formula	space group	theory	result
orthorhombic VMnIr2	Pmm2, no. 25	r²SCAN	volume of the unit cell (4 atoms) 54.32 Å³
hexagonal ZrMn6GaSi5	P-6m2, no. 187	r²SCAN	volume of the unit cell (Z = 1) 172.2 Å³
orthorhombic BiSCl	Pnma, no. 62	optB86b-vdW	volume of the unit cell (12 atoms) 321.7 Å³
monoclinic LiAs3O8	C2/m, no. 12	GGA-PBEsol	volume of the unit cell (24 atoms) 287.4 Å³